{"formula": "chalcopyrite-type ZnGeP2", "xc": "r2SCAN meta-GGA", "band edge's slope at 300 K (conduction edge at a fixed lattice) [meV/K]": -0.24, "band edge's zero point shift (conduction edge at a fixed lattice) [meV]": -47, "band edge's shift at 300 K (conduction edge at a fixed lattice) [meV]": -93}
{"formula": "ordered RhGe0.5Si0.5", "sg": "Pmn21, orthorhombic", "xc": "r2SCAN meta-GGA", "mean interband ε2 from 800 to 2500 nm": 9.8}
{"formula": "Ni6ScGe4", "sg": "R-3m, rhombohedral", "xc": "r2SCAN meta-GGA", "mean linear thermal expansion at 300 K in the full quasi-harmonic approximation by r2SCAN [10⁻⁶/K]": 18.7, "share of the positive part of the expansion at 300 K that modes with a negative Grüneisen parameter cancel, by r2SCAN [%]": 0.00, "thermal stress on silicon for each kelvin (from the expansion by r2SCAN) [MPa/K]": 2.58}
{"formula": "ordered Zr1.75Ti0.25MoO12P2", "sg": "P1, triclinic", "xc": "HSE06 hybrid DFT", "volume [Å³/atom]": 15.5}
{"formula": "SrN2O6", "sg": "Pa-3, cubic", "case": "neutral point defect V_{N}, N-rich", "xc": "r2SCAN meta-GGA", "formation energy [eV]": 2.77}
{"formula": "ZnZr4C2", "sg": "Cmcm, orthorhombic", "xc": "r2SCAN meta-GGA", "states at the Fermi level [per eV per atom]": 0.46}
{"formula": "ordered Ta0.5Nb2.5Fe", "sg": "I4/mmm, tetragonal", "xc": "HSE06 hybrid DFT", "remark": "without LO-TO splitting", "highest zone-center phonon frequency [cm-1]": 240}
{"formula": "Rh2BaSb2", "sg": "P4/nmm, tetragonal", "xc": "r2SCAN meta-GGA", "absorption of a small sphere in water (400 to 700 nm) [μm²/μm³]": 28, "absorption of a small sphere in water (700 to 1350 nm) [μm²/μm³]": 8.1}
{"formula": "U2LaNa3Te6", "sg": "C2/m, monoclinic", "xc": "r2SCAN+rVV10", "energy above hull [meV/atom]": 0.0, "cohesive energy [eV/atom]": 4.21, "density [g/cm³]": 6.01, "formation energy with spin-orbit coupling [eV/atom]": -1.295}
{"formula": "Ga2MgSiAs4", "sg": "I-42m, tetragonal", "case": "point defect V_{Ga}", "xc": "r2SCAN with HSE06 band edges", "remark": "further charges may be stable", "zero phonon line (hole capture at charge 0) [eV]": 0.91, "relaxation energy (hole capture at charge 0) [eV]": 0.46, "mean phonon energy (hole capture at charge 0) [meV]": 16, "lower bound on the Huang Rhys factor (hole capture at charge 0)": 29.2, "classical barrier to nonradiative capture (hole capture at charge 0) [eV]": 0.11, "emission peak if radiative (hole capture at charge 0) [eV]": 0.45}
{"formula": "AgPt5P2", "sg": "Immm, orthorhombic", "xc": "r2SCAN meta-GGA", "states at Fermi level with spin-orbit coupling [per eV per atom]": 0.52}
{"formula": "Na2BiGaBr6", "sg": "R3", "xc": "r2SCAN+rVV10", "electron mass (in the ab plane) [m_e]": 1.1, "electron mass (along c) [m_e]": 0.90}
{"formula": "HfMgF6", "sg": "Fm-3m, cubic", "xc": "r2SCAN shifted to the HSE06 gap", "onset of direct absorption at 10 per μm [eV]": 10.10, "direct absorption at 589 nm [per μm]": 0.00, "efficiency of an ideal solar cell 0.5 μm thick by direct absorption [%]": 0.0}
{"formula": "BeSnPbSe3", "sg": "I4mm, tetragonal", "xc": "PET-OMAD-S (machine-learned potential)", "lowest optical phonon at the zone centre (negative if imaginary) [cm⁻¹]": -322.8}
{"formula": "WNbTaHfC4", "sg": "Cm, monoclinic", "case": "-1.5% uniaxial strain along [001]", "xc": "PBEsol+DMFT", "largest lasting moment of a d shell in the paramagnet [μB]": 0.056, "largest instantaneous moment of a d shell [μB]": 1.655, "mass enhancement of the quasiparticles": 1.016}
{"formula": "rutile GeO2", "case": "point defect V_{O}", "xc": "r2SCAN meta-GGA", "metastable transition level above valence band (+2/+1) [eV]": 1.69, "metastable transition level above valence band (+1/0) [eV]": 1.58}
{"formula": "RhBiCa2O6", "sg": "P21/c, monoclinic", "xc": "r2SCAN meta-GGA", "bulk over shear modulus": 2.28, "longitudinal sound speed [km/s]": 6.02, "transverse sound speed [km/s]": 3.17, "mean sound speed [km/s]": 3.54, "Debye temperature [K]": 455, "minimum lattice thermal conductivity [W/(m K)]": 1.3}
{"formula": "Mn2Rh6B", "sg": "Fm-3m", "xc": "r2SCAN meta-GGA", "states at the Fermi level [per eV per atom]": 0.72}
{"formula": "Ga2CdI2Br2", "sg": "C2/m, monoclinic", "xc": "r2SCAN+rVV10 shifted to the HSE06 gap", "refractive index at long wavelengths": 2.38, "electronic permittivity": 5.69, "refractive index at 589 nm": 2.57, "birefringence at long wavelengths": 0.070, "birefringence at 589 nm": 0.097, "onset of direct absorption at 1 per μm [eV]": 2.87}
{"formula": "Pu3InK4O12", "sg": "I4/mmm, tetragonal", "xc": "r2SCAN meta-GGA", "distance to the next valence band of its spin [eV]": 0.36}
{"formula": "WTh3N6", "sg": "Cmc21, orthorhombic", "xc": "HSE06 hybrid DFT", "calculated least direct gap [eV]": 3.37, "calculated band gap with spin-orbit coupling [eV]": 3.14, "calculated least direct gap with spin-orbit coupling [eV]": 3.32}
{"formula": "CrY6Ge2S14", "sg": "P1, triclinic", "xc": "r2SCAN meta-GGA", "hole mass (at 20° from [1−11]) [m_e]": 10, "hole mass (at 15° from b) [m_e]": 25}
{"formula": "Am2(CO3)2(C2O4)·2H2O", "sg": "Amm2, orthorhombic", "xc": "r2SCAN meta-GGA", "magnetisation [T]": 0.46}
{"formula": "Lu2C3N6", "sg": "R32, rhombohedral", "xc": "DFT (PBEsol)", "formation energy [eV/atom]": -0.81}